Calculated properties

When C4H10CuIN2 (C2/m) is calculated with r2SCAN+rVV10, the exfoliation energy is 21.9 meV Å⁻², the exfoliation energy is 44 meV atom⁻¹, the monolayer ionization potential is 3.83 eV and the electron affinity E$_{EA}$ of the free-standing monolayer is 1.61 eV.
We ran r2SCAN meta-GGA on calcium sulfite (CaSO$_{3}$) (P2$_{1}$/c, No. 14) (at a temperature of 300 K) and found that its heat-carrier mean free path (median) is 12 nm, its median v$_{g}$ (heat carriers) is 3.1 km s⁻¹ and its median phonon scattering time for heat-carrying modes is 4.0 ps.
When glassy Si19.8B12.8Zr4O56.4N7 is calculated with r2SCAN+rVV10 (remark: a learned potential made the glass), the mass density is 2.564 g/cc, the Young's modulus is 65.125 GPa, the average coordination number of the cations is 3.784, the mean bond distance is 1.633 Å and the formation energy per atom (E$_{form}$) is -2.653 eV/atom.
When Na$_{2}$Sc(CO$_{3}$)(PO$_{4}$) (P2$_{1}$/m, No. 11) is calculated with PBE0, the high-frequency relative permittivity is 2.36, the frequency of the lowest Γ-point optical mode is 39 1/cm and the highest optical phonon frequency for q → 0 including the nonanalytic term is 1749 1/cm.